Task: estimate the DFT (PBEsol) result for Cu4CrFeSi2Se8 (Amm2) (remark: another spin order may be lower).
Answer: total magnetic moment 7.70 μB per formula unit

Task: estimate the DFT (PBE) result for Fe6GaLu3Ni2 (P6_3/mmc) (remark: another spin order may be lower).
Answer: net magnetic moment 11.93 μB per formula unit

Q: What does DFT-LDA give for BaLuSeSn2Y (Pmmn)?
A: The total spin moment is 0.00 μB/formula unit.

Q: What does r2SCAN meta-GGA give for N5WY3 (P6_3mc)?
A: The magnetic moment per formula unit is 0.00 μB.

Q: What does r2SCAN meta-GGA give for Au3S4Ta (P-43m)?
A: The total spin moment per formula unit is 0.00 μB.

Q: What does r2SCAN meta-GGA give for CoNi3Sc4 (P4/mmm)?
A: The magnetic moment per formula unit is 0.00 μB.

Task: estimate the r2SCAN meta-GGA result for As2Sc5 (Cmcm) (remark: the magnetic order is undecided).
Answer: net moment per formula unit 0.04 μB

Task: estimate the r2SCAN+U result for MnO6OsRa (C2).
Answer: net magnetic moment 0.00 μB per formula unit

Q: What does TM give for L12 FePt3 (Pm-3m) (remark: other calculations of this phase find no net moment)?
A: The magnetic moment is 4.46 μB per formula unit.

Task: estimate the r2SCAN meta-GGA result for Ni4Sb (I4/m).
Answer: total magnetic moment 0.00 μB per formula unit

Task: estimate the r2SCAN meta-GGA result for Bi2Cd2Rb (I4/mmm).
Answer: net moment 0.00 μB/formula unit

Q: What does r2SCAN+rVV10 give for Ca3ThN3 (Pm-3m) (remark: the magnetic order is undecided)?
A: The magnetic moment per formula unit is 0.96 μB.

Task: estimate the PBE0 result for keatite (O2Si) (P4_32_12).
Answer: total magnetic moment 0.00 μB/formula unit

Task: estimate the DFT (PBE) result for AsMnNi (P4/nmm).
Answer: magnetic moment per formula unit 0.00 μB

Q: What does r2SCAN meta-GGA give for CuRu63 (Fmm2)?
A: The total magnetic moment is 0.00 μB per formula unit.

Task: estimate the r2SCAN meta-GGA result for CuNa2P (Cmcm).
Answer: magnetic moment 0.00 μB per formula unit

Task: estimate the r2SCAN meta-GGA result for TiFeRh3ZnGa2 (Pmm2).
Answer: magnetic moment 0.00 μB/formula unit

Task: estimate the r2SCAN meta-GGA result for AlVN2 (P63/mmc).
Answer: magnetic moment per formula unit 0.00 μB

Q: What does DFT (PBEsol) give for BaFe2I2P2 (Immm) (remark: doubtful: the cells may differ in a second way, such as a distortion that only some of them made, so their differences needn't come from the stated change; another spin order may be lower)?
A: The magnetic moment is 2.39 μB/formula unit.

Q: What does r2SCAN+rVV10 give for Tl2Ce2USe6 (C2/m)?
A: The magnetic moment is 0.00 μB/formula unit.

Task: estimate the DFT (PBEsol) result for Fe3Mn3Sn2 (P4mm) (remark: another spin order may be lower).
Answer: total magnetic moment per formula unit 13.08 μ_B

Q: What does DFT (PBEsol) give for HfIr2Si4TiY4 (I-42m) (remark: doubtful; another spin order may be lower)?
A: The total magnetic moment is 1.07 μB per formula unit.

Q: What does r2SCAN meta-GGA give for GeMn2Ni5 (P4/mmm)?
A: The total spin moment per formula unit is 0.28 μB.

Q: What does r2SCAN+rVV10 give for Mo3SeTe3 (R-3)?
A: The magnetic moment per formula unit is 0.00 μB.

Task: estimate the r2SCAN meta-GGA result for Co8TiW3 (P-4m2) (remark: doubtful; another spin order may be lower).
Answer: total magnetic moment 12.31 μB per formula unit

Q: What does DFT-LDA give for CeOs4P12 (Im-3)?
A: The magnetic moment is 0.00 μB/formula unit.

Task: estimate the DFT (PBEsol) result for ZrNbGa (I4/mmm).
Answer: total magnetic moment per formula unit 0.00 μB

Q: What does r2SCAN+U give for La2Ni2O5 (C2/c)?
A: The magnetic moment is 0.00 μB per formula unit.

Task: estimate the r2SCAN meta-GGA result for Au4Bi4Gd3 (P-43m).
Answer: total spin moment 0.00 μB per formula unit

Task: estimate the DFT (PBE) result for CoMoSi (F-43m) (remark: another spin order may be lower).
Answer: net moment 0.77 μB/formula unit

Task: estimate the r2SCAN+D4 result for Ce2H4P (R-3m) (remark: the magnetic order is undecided).
Answer: magnetic moment 1.00 μB/formula unit

Q: What does r2SCAN meta-GGA give for MnNa2SnTe4 (P-4) (remark: doubtful: it relaxed to a cell whose proportions differ from the given one's by over 8%)?
A: The total magnetic moment per formula unit is 0.00 μ_B.